First-principles data

| crystal | space group | method | remark | energy relative to the P2/m order [meV/atom] |
|---|---|---|---|---|
| Cs2CdPbO4 | P-1 | B3PW91 | doubtful: it includes the strain energy of another functional's geometry | -4.284 |